HSE06 + spin-orbit coupling predicts that electrons as charge carriers in KCaBe2B2O6F (P-31c, No. 163) has a Seebeck coefficient at 900 K (doping 1e+18 per cm³) of -568 μV/K, a Seebeck coefficient at 900 K (doping 1e+19 per cm³) of -371 μV/K and a Seebeck coefficient at 900 K (doping 1e+20 per cm³) of -185 μV/K.
HSE06 + spin-orbit coupling gives electrons as charge carriers in C2H9NO6P2 (P-1, No. 2) a Seebeck coefficient at 900 K (doping 1e+18 per cm³) of -598 μV/K, a Seebeck coefficient at 900 K (doping 1e+19 per cm³) of -400 μV/K, a Seebeck coefficient at 900 K (doping 1e+20 per cm³) of -208 μV/K and a Seebeck coefficient at 900 K (doping 1e+21 per cm³) of -64 μV/K.
HSE06 + spin-orbit coupling predicts that electrons as charge carriers in tetragonal silver indium selenide has a Seebeck coefficient at 900 K (doping 1e+18 per cm³) of -352 μV/K, a Seebeck coefficient at 900 K (doping 1e+19 per cm³) of -174 μV/K and a Seebeck coefficient at 900 K (doping 1e+20 per cm³) of -62 μV/K.
r²SCAN + spin-orbit coupling gives holes in In2CaP2 (R-3m, No. 166) (remark: The undoped crystal's own electrons and holes change the coefficient by 10 μV/K or more up to 10¹⁸ per cm³ at 900 K, and the second set's often at heavier doping and lower temperature too. Those values hang on the gap, and on giving electrons and holes the same relaxation time. r2SCAN usually makes a gap too narrow. HSE06 gives these bands a gap of 1.12 eV) a Seebeck coefficient at 900 K (doping 1e+18 per cm³) of 447 μV/K, a Seebeck coefficient at 900 K (doping 1e+19 per cm³) of 312 μV/K and a Seebeck coefficient at 900 K (doping 1e+20 per cm³) of 138 μV/K.
r²SCAN + spin-orbit coupling predicts that electrons as charge carriers in SrBaAs2 (P-62m, No. 189) (remark: The undoped crystal's own electrons and holes change the coefficient by 10 μV/K or more up to 10¹⁸ per cm³ at 600 K and up to 10¹⁹ at 900 K, and the second set's often at heavier doping and lower temperature too. Those values hang on the gap, and on giving electrons and holes the same relaxation time. r2SCAN usually makes a gap too narrow. HSE06 gives these bands a gap of 0.82 eV) has a Seebeck coefficient at 900 K (doping 1e+18 per cm³) of -318 μV/K, a Seebeck coefficient at 900 K (doping 1e+19 per cm³) of -406 μV/K, a Seebeck coefficient at 900 K (doping 1e+20 per cm³) of -281 μV/K and a Seebeck coefficient at 900 K (doping 1e+21 per cm³) of -103 μV/K.
r²SCAN + spin-orbit coupling gives holes in Bi3SbSe6 (P21/m) (remark: The undoped crystal's own electrons and holes change the coefficient by 10 μV/K or more up to 10¹⁸ per cm³ at 600 K and up to 10¹⁹ at 900 K, and the second set's often at heavier doping and lower temperature too. Those values, of which some even have their sign reversed, hang on the gap, and on giving electrons and holes the same relaxation time. r2SCAN usually makes a gap too narrow. HSE06 gives these bands a gap of 0.86 eV) a Seebeck coefficient at 900 K (doping 1e+18 per cm³) of -198 μV/K, a Seebeck coefficient at 900 K (doping 1e+19 per cm³) of 194 μV/K, a Seebeck coefficient at 900 K (doping 1e+20 per cm³) of 325 μV/K and a Seebeck coefficient at 900 K (doping 1e+21 per cm³) of 148 μV/K.
r²SCAN + spin-orbit coupling predicts that electrons in YNbRh2Sb2 (Pmn21) (remark: The undoped crystal's own electrons and holes change the coefficient by 10 μV/K or more up to 10¹⁸ per cm³ at 600 K and up to 10¹⁹ at 900 K, and the second set's often at heavier doping and lower temperature too. Those values hang on the gap, and on giving electrons and holes the same relaxation time. HSE06 gives these bands a gap of 1.07 eV) has a Seebeck coefficient at 900 K (doping 1e+18 per cm³) of -156 μV/K, a Seebeck coefficient at 900 K (doping 1e+19 per cm³) of -438 μV/K, a Seebeck coefficient at 900 K (doping 1e+20 per cm³) of -295 μV/K and a Seebeck coefficient at 900 K (doping 1e+21 per cm³) of -125 μV/K.
HSE06 + spin-orbit coupling gives holes in C12H12F4O8Zn (P-1, No. 2) (remark: The holes are so heavy that they may hop rather than move in bands, which the calculation assumes) a Seebeck coefficient at 900 K (doping 1e+18 per cm³) of 766 μV/K, a Seebeck coefficient at 900 K (doping 1e+19 per cm³) of 568 μV/K, a Seebeck coefficient at 900 K (doping 1e+20 per cm³) of 369 μV/K and a Seebeck coefficient at 900 K (doping 1e+21 per cm³) of 166 μV/K.
r²SCAN + spin-orbit coupling predicts that holes in Hg2CdS3 (Cc) (remark: The undoped crystal's own electrons and holes change the coefficient by 10 μV/K or more up to 10¹⁹ per cm³ at 600 K and up to 10¹⁹ at 900 K, and the second set's often at heavier doping and lower temperature too. Those values, of which some even have their sign reversed, hang on the gap, and on giving electrons and holes the same relaxation time. r2SCAN usually makes a gap too narrow. HSE06 gives these bands a gap of 0.94 eV) has a Seebeck coefficient at 900 K (doping 1e+18 per cm³) of -111 μV/K, a Seebeck coefficient at 900 K (doping 1e+19 per cm³) of 186 μV/K, a Seebeck coefficient at 900 K (doping 1e+20 per cm³) of 317 μV/K and a Seebeck coefficient at 900 K (doping 1e+21 per cm³) of 140 μV/K.
r²SCAN + spin-orbit coupling predicts that electrons as charge carriers in AlInO3 (R-3, No. 148) has a Seebeck coefficient at 900 K (doping 1e+18 per cm³) of -486 μV/K, a Seebeck coefficient at 900 K (doping 1e+19 per cm³) of -291 μV/K and a Seebeck coefficient at 900 K (doping 1e+20 per cm³) of -121 μV/K.
r²SCAN + spin-orbit coupling predicts that holes in NaIO2F2 (Cmcm) has a Seebeck coefficient at 900 K (doping 1e+18 per cm³) of 862 μV/K, a Seebeck coefficient at 900 K (doping 1e+19 per cm³) of 664 μV/K, a Seebeck coefficient at 900 K (doping 1e+20 per cm³) of 465 μV/K and a Seebeck coefficient at 900 K (doping 1e+21 per cm³) of 265 μV/K.
HSE06 + spin-orbit coupling gives electrons as charge carriers in In2Pd2O7 (Fd-3m, No. 227) a Seebeck coefficient at 900 K (doping 1e+18 per cm³) of -867 μV/K, a Seebeck coefficient at 900 K (doping 1e+19 per cm³) of -668 μV/K, a Seebeck coefficient at 900 K (doping 1e+20 per cm³) of -470 μV/K and a Seebeck coefficient at 900 K (doping 1e+21 per cm³) of -273 μV/K.